Computed values

We ran r²SCAN on the (001) surface of S4 Se1 Zn5 (I-4m2) and found that its surface energy σ is 0.7 J/m².